Computed values

TaGeSi in I4mm / r2SCAN / E_f -0.24 eV/atom
CuAl3As2Se2 in P-4m2 / r2SCAN / E_f -0.68 eV/atom
C3O2 (carbon suboxide) in Cmce / r2SCAN+D3(BJ) / E_f -0.30 eV/atom
Tl2GeO3 in Cmc2_1 / HSE06 / E_f -1.18 eV/atom
intermetallic Fe3NiPt12 in P4/mmm / r2SCAN / E_f -0.25 eV/atom
Y3AsP2 in P-3m1 / r2SCAN / E_f -1.85 eV/atom
LaB2C2 in P4/mbm / MS-B86bl / E_f -0.50 eV/atom
intermetallic Pd14CuSn in Amm2 / r2SCAN / E_f -0.12 eV/atom
Hf3VN (hafnium vanadium nitride) in Pm-3m / PBEsol / E_f -0.65 eV/atom
intermetallic BaIr6Al12 in R-3m / r2SCAN / E_f -0.81 eV/atom
intermetallic CaPdAl9 in P6_3/mmc / r2SCAN / E_f -0.27 eV/atom
intermetallic Ta5VPt2 in P-4m2 / MACE-MPA-0 (machine-learned potential) / E_f -0.44 eV/atom
CaBi2Se4 (calcium bismuth selenide) in R-3m / r2SCAN+rVV10 / E_f -0.96 eV/atom
Sr2Pd5P2 (strontium palladium phosphide) in P4/mmm / r2SCAN / E_f -0.76 eV/atom
intermetallic HfMn2Ga4 in Immm / PBEsol / E_f -0.13 eV/atom
WOs3P6Sb2 in Cm / PBEsol / E_f -0.04 eV/atom
intermetallic Ba3Ni7Al2 in R-3m / r2SCAN / E_f -0.06 eV/atom
chalcopyrite CdGeAs2 in I-42d / r2SCAN+rVV10 / E_f -0.13 eV/atom; vs experiment: formation enthalpy -64.8 kJ/mol
intermetallic MgPtIn in F-43m / r2SCAN / E_f -0.68 eV/atom
ordered Al0.5In0.5P0.25As0.25Sb0.5 in Cm / MACE-MPA-0 (machine-learned potential) / E_f -0.21 eV/atom
PdAl4Si (palladium aluminum silicide) in I4_1/amd / r2SCAN / E_f -0.33 eV/atom
ordered In0.125Ga0.875Te0.25Se0.75 in P3m1 / BEEF-vdW / E_f -0.50 eV/atom
ordered ZnS0.2Te0.8 in R3m / MACE-MPA-0 (machine-learned potential) / E_f -0.52 eV/atom
intermetallic BaCaSn in Pnma / r2SCAN+rVV10 / E_f -0.84 eV/atom